Simulation summary

Formula & Symmetry & Functional & Result \\
\hline
SnGe & P63mc & DFT (PBEsol) & unit cell volume 114.0 Å³; number of formula units Z 2 \\
SnSi2O6 & C222 & DFT (PBE) & cell volume V 299.9 Å³; number of formula units Z 2 \\
TaBi2VO10 & Amm2 & CHGNet 0.3.0 (machine-learned potential) & volume of the conventional unit cell (Z = 2) 510.9 Å³ \\
Ni2Pd2CoMn & P2/m & DFT (r2SCAN) & unit cell volume (Z = 1) 76.48 Å³ \\
PdIr & P4/mmm & DFT (PBE) & conventional cell volume (Z = 1) 29.56 Å³ \\
CdSe & P42/mnm & MACE-MPA-0 (machine-learned potential) & unit cell volume 253.1 Å³; number of formula units Z 4 \\
EuRbBr3 & Pnma & r2SCAN+rVV10 & conventional cell volume (20 atoms) 735.8 Å³; volume per atom 36.79 Å³ \\
NiZrSi & P4/nmm & DFT (PBEsol) & unit cell volume (Z = 2) 88.88 Å³; volume per atom 14.81 Å³ \\
indium niobate & P21212 & SevenNet-0 (machine-learned potential) & cell volume 151.8 Å³; number of formula units Z 2 \\
Cs2SiN2 & Ibam & DFT (r2SCAN) & conventional cell volume 468.4 Å³; number of formula units Z 4; volume per atom 23.42 Å³ \\
fcc cesium & - & PBE0 & conventional cell volume 487.7 Å³; number of atoms in the cell 4 \\
SbI3Cl6 & Pmmn & HSEsol & cell volume (20 atoms) 983.0 Å³; volume per atom 49.15 Å³ \\
MgRaPH & P3m1 & hybrid DFT (HSE06) & cell volume (Z = 1) 90.27 Å³ \\
WTaN2 & P-6m2 & DFT (PBEsol) & unit-cell volume (Z = 1) 41.46 Å³ \\
V4N2AsSb & P-6m2 & hybrid DFT (HSE06) & volume of the unit cell (Z = 1) 98.46 Å³ \\
TiZr2O6 & Immm & rigid-ion Morse (force field) & cell volume 192.6 Å³; number of atoms in the cell 18; volume per atom 10.70 Å³ \\